1. Cd2Zn4S5Se (P3m1, No. 156): PET-OMat-S (machine-learned potential) (remark: without LO-TO splitting) highest-frequency Γ mode without LO–TO splitting 318 cm^-1
2. CuHf2Bi3 (P-4m2, No. 115): PBEsol (remark: without LO-TO splitting) highest-frequency Γ mode without LO–TO splitting 146 cm^-1